Calculated properties

* Be4FeSn (space group F-43m): LAK volume of the conventional unit cell 242.6 Å³, number of atoms in the cell 24, volume per atom 10.11 Å³